First-principles data

crystal & space group & case & method & remark & directionally averaged tensile surface stress [N/m] \\
\hline
NiScP (001) & Pnma & Ni termination above P & DFT (r2SCAN) & - & 0.8 \\
TiHf$_3$O$_8$ ($\bar{1}$12) & P$\bar{1}$ & 2 O termination above 3 O & DFT (r2SCAN) & - & 3.3 \\
Rh$_3$LaB$_2$ (0001) & P6/mmm & half a plane of Rh termination above LaB$_2$ & DFT (r2SCAN) & - & -0.8 \\
sylvanite (AuAgTe$_4$) & - & (102) slab, 2 Te termination above AgAu & r2SCAN+rVV10 & - & 0.7 \\
CaMg2Ag & Cmcm & (001) surface, ending in Mg over CaAg & DFT (r2SCAN) & - & 0.3 \\
IrCoP (110) & F$\bar{4}$3m & IrCoP termination above IrCoP & DFT (r2SCAN) & - & 3.1 \\
EuIn2P2 & P63/mmc & (10-11) surface, ending in half a plane of EuIn2 over In & r2SCAN+rVV10 & - & 0.6 \\
Bi$_3$Ba$_6$O (010) & Cmc2$_1$ & 2 Ba termination above Ba & r2SCAN+rVV10 & - & 0.0 \\
Hg$_2$AgBS$_4$ (110) & Pmn2$_1$ & Ag termination above S & DFT (r2SCAN) & - & -0.2 \\
ErNaSe$_2$ (10$\bar{1}$4) & R$\bar{3}$m & Se termination above NaEr & DFT (r2SCAN) & 4f levels left out & 0.7 \\
Sc$_5$SiSe$_4$ (110) & I4/m & Se termination above Sc and Se & DFT (r2SCAN) & - & 1.1 \\
TbAl4 & Imma & (001) surface, ending in half a plane of Al over TbAl & DFT (r2SCAN) & - & 0.0 \\